Calculations on scheelite LuO4V with SevenNet-l3i5 (machine-learned potential) yield a unit-cell volume of 277.9 Å³, a number of formula units Z of 4 and a volume per atom of 11.58 Å³.